DFT results

## rhombohedral CaPd₆Sn₄ (R3̄m, #166)
r2SCAN+rVV10 results
total magnetic moment: 0.00 μB/formula unit

## orthorhombic AuClTe₂ (Cmcm, #63)
r2SCAN+D4 results
total magnetic moment: 0.00 μB/formula unit

## orthorhombic GePtSr (Pnma, #62)
r²SCAN results
total magnetic moment: 0.00 μB/formula unit

## monoclinic Fe₂Se₅Ta₂Te (Pm, #6)
rev-vdW-DF2 results
remark: not the ground state
total magnetic moment: 4.81 μB/formula unit

## tetragonal F₇Pb₂Y (I4, #79)
r2SCANh results
total magnetic moment: 0.00 μB/formula unit

## monoclinic Mg(OH)₂·3H₂O (Cc, #9)
r2SCAN+rVV10 results
total magnetic moment: 0.00 μB/formula unit

## LiAlCl4 (I41/a)
r2SCAN+rVV10 results
total magnetic moment: 0.00 μB/formula unit

## cubic DyHfHg₂ (Fm3̄m, #225)
r²SCAN results
remark: 4f moments left out
total magnetic moment: 1.06 μB/formula unit

## Ca2CuZn2P3 (P63/mmc)
r2SCAN+rVV10 results
total magnetic moment: 0.00 μB/formula unit

## spinel cobalt chromite
r2SCAN+U results
total magnetic moment: 3.00 μB/formula unit

## monoclinic GePbS₃ (P2₁/c, #14)
r²SCAN results
total magnetic moment: 0.00 μB/formula unit

## orthorhombic Mo₄N₅Y (Pca2₁, #29)
r²SCAN results
total magnetic moment: 0.00 μB/formula unit

## cubic manganese aluminum (MnAl) (Pm3̄m, #221)
TM results
remark: another spin order may be lower
total magnetic moment: 1.90 μB/formula unit

## orthorhombic Fe₂NiO₆Si (Pnma, #62)
r2SCAN+U results
total magnetic moment: 0.00 μB/formula unit

## YZnAl (Imma)
r²SCAN results
total magnetic moment: 0.00 μB/formula unit

## monoclinic Ba₂LaNbO₆ (C2/m, #12)
r²SCAN results
total magnetic moment: 0.00 μB/formula unit

## tetragonal Li₂MgS₄Si (I4̄2m, #121)
r²SCAN results
total magnetic moment: 0.00 μB/formula unit

## Sb2CrS6 (C2/m)
HSE results
remark: other calculations of this phase find no net moment
total magnetic moment: 2.49 μB/formula unit

## Ruddlesden-Popper F₇K₃Ni₂
r²SCAN results
total magnetic moment: 0.00 μB/formula unit

## orthorhombic AsNbTi (Pnma, #62)
r²SCAN results
total magnetic moment: 0.00 μB/formula unit

## hexagonal CrP₂W (P6₃/mmc, #194)
r²SCAN results
total magnetic moment: 0.00 μB/formula unit

## hexagonal CrSbTb₆Te (P6̄, #174)
r²SCAN results
remark: 4f moments left out
total magnetic moment: 1.10 μB/formula unit

## trigonal MgSi₃Y₄ (P3̄1m, #162)
r²SCAN results
total magnetic moment: 0.00 μB/formula unit

## Ni21Cd5In9Sb7 (P-6)
r²SCAN results
remark: the magnetic order is undecided
total magnetic moment: 1.89 μB/formula unit

## hexagonal Al₃B₂Gd₃Si (P6₃/mmc, #194)
PBE+U results
total magnetic moment: 0.00 μB/formula unit

## monoclinic C₁₂H₁₀MnN₂O₆ (C2/c, #15)
r2SCAN+rVV10 results
total magnetic moment: 0.00 μB/formula unit

## cubic Co₄NbTi (F4̄3m, #216)
LDA results
total magnetic moment: 0.00 μB/formula unit

## monoclinic CeClH₂O₂ (P2₁/m, #11)
r2SCAN+U results
total magnetic moment: 1.00 μB/formula unit

## hexagonal La₅Sn₃ (P6₃/mcm, #193)
r²SCAN results
total magnetic moment: 2.90 μB/formula unit

## hexagonal Cd₃Hg (P6₃/mmc, #194)
r2SCAN+rVV10 results
total magnetic moment: 0.00 μB/formula unit

## tetragonal AgCdMg₄PtRh (P4/mmm, #123)
r²SCAN results
total magnetic moment: 0.00 μB/formula unit

## orthorhombic Co₂KO₄ (Pmmn, #59)
r2SCAN+U results
total magnetic moment: 0.00 μB/formula unit